Computed values

At the PBEsol level, Ta3TiCo2 in Fmm2 shows a volume of the unit cell of 355.7 Å³ and a number of atoms in the cell of 24. At the LDA level, AsPPbZn in R3m, no. 160 shows a volume of the unit cell (hexagonal axes) of 284.6 Å³ and a number of atoms in the cell of 12. According to r2SCAN+rVV10, BCSc in P63/mmc, no. 194 has a volume of the unit cell of 53.34 Å³ and a number of formula units Z of 2. According to r2SCAN+rVV10, Fr2PdS2 in Immm has a volume of the unit cell of 298.6 Å³, a number of formula units Z of 2 and a volume per atom of 29.86 Å³. At the r2SCAN+U level, the cesium lanthanum plutonium oxide Cs3La3PuO8 in R-3m, no. 166 shows a volume of the unit cell (hexagonal axes, 45 atoms) of 992.7 Å³. According to r2SCAN, ClGd3S8Si2 in C2/c, no. 15 has a volume of the unit cell of 1253 Å³ and a number of atoms in the cell of 56. At the r2SCAN level, AlGa3P2Sb2 in R3m, no. 160 shows a volume of the unit cell (hexagonal axes) of 589.7 Å³ and a number of formula units Z of 3. At the PET-MAD-S 1.6 (machine-learned potential) level, the niobium titanium molybdenum sulfide Nb2TiMoS8 in Pm, no. 6 shows a volume of the unit cell of 228.8 Å³, a number of formula units Z of 1 and a volume per atom of 19.06 Å³. At the AM05 level, AsGa3InP3 in Amm2, no. 38 shows a volume of the unit cell of 360.0 Å³ and a number of formula units Z of 2. According to PET-OMat-S (machine-learned potential), ZrTiSi2 in Pmc21 has a volume of the unit cell of 131.6 Å³ and a number of formula units Z of 2. At the PBEsol level, intermetallic V2Pt3Zn in P4/mmm, no. 123 shows a volume of the unit cell of 82.91 Å³ and a number of atoms in the cell of 6. At the HSE06 level, SrHSBr in P63mc shows a volume of the unit cell (8 atoms) of 240.6 Å³. At the r2SCAN level, intermetallic Cu9In4 in P-43m, no. 215 shows a volume of the unit cell of 751.9 Å³ and a number of atoms in the cell of 52. At the PBEsol level, Ta5W6Mo in Immm shows a volume of the unit cell of 391.6 Å³, a number of atoms in the cell of 24 and a volume per atom of 16.32 Å³. According to r2SCAN, cuprous sulfide in P43212, no. 96 has a volume of the unit cell of 174.7 Å³ and a number of formula units Z of 4. At the r2SCAN level, BMg2N4P in I-4, no. 82 shows a volume of the unit cell (16 atoms) of 145.9 Å³. At the r2SCAN level, Ba2Ta2O7 in Cmcm shows a volume of the unit cell of 650.8 Å³ and a number of formula units Z of 4. According to PBEsol, Li2ZrF6 in P-31m has a volume of the unit cell (9 atoms) of 99.09 Å³. According to r2SCAN, AsBa2F2Mn2Sb in P4mm, no. 99 has a volume of the unit cell (Z = 1) of 186.1 Å³ and a volume per atom of 23.26 Å³. According to r2SCAN, SrMo2O5 in P2/m has a volume of the unit cell of 94.24 Å³ and a number of formula units Z of 1. At the PBE level, intermetallic Au3Cd in Pm-3m, no. 221 shows a volume of the unit cell of 74.29 Å³, a number of formula units Z of 1 and a volume per atom of 18.57 Å³. According to r2SCAN+rVV10, Cl4HRb5 in Immm, no. 71 has a volume of the unit cell (20 atoms) of 674.4 Å³ and a volume per atom of 33.72 Å³. According to HSE06, yttrium pyrosilicate in P21/m, no. 11 has a volume of the unit cell (22 atoms) of 283.1 Å³. According to r2SCAN+rVV10, intermetallic Zr2Au in I4/mmm, no. 139 has a volume of the unit cell (Z = 2) of 125.5 Å³. At the r2SCAN+rVV10 level, Cl14Rb2Si3 in P-42m, no. 111 shows a volume of the unit cell (19 atoms) of 661.0 Å³. At the MACE-MPA-0 (machine-learned potential) level, Fe6PtAu in P4/mmm shows a volume of the unit cell of 106.4 Å³, a number of formula units Z of 1 and a volume per atom of 13.30 Å³. At the PBE level, the iron nickel silicide FeNiSi2 in P21, no. 4 shows a volume of the unit cell (Z = 2) of 88.91 Å³. At the PBEsol level, alpha-titanium shows a volume of the unit cell of 33.45 Å³ and a number of atoms in the cell of 2. At the LDA level, 2H-tungsten disulphide in P63/mmc, no. 194 shows a volume of the unit cell of 102.5 Å³ and a number of formula units Z of 2. According to r2SCAN, intermetallic Ag2Ga3 in P-3m1, no. 164 has a volume of the unit cell of 93.43 Å³, a number of formula units Z of 1 and a volume per atom of 18.69 Å³. According to PET-OMat-S (machine-learned potential), intermetallic RuCu3Ti5 in I-4m2, no. 119 has a volume of the unit cell of 304.9 Å³ and a number of atoms in the cell of 18. At the PBE level, Hf2VO6 in Fdd2 shows a volume of the unit cell of 956.2 Å³, a number of atoms in the cell of 72 and a volume per atom of 13.28 Å³.